Simulation summary

According to r2SCAN+U, Rh3Al2FeO9 (P63/mmc) has a volume of 10.2 Å³/atom.

According to r²SCAN, Sr2NdBiO6 (P21/c) (at 300 K) has a cubic forces at classical thermal displacements percent of harmonic of 17, a four phonon percent of heat carrying phonons scattering of 14 and a tunnelling percent of conductivity of 18.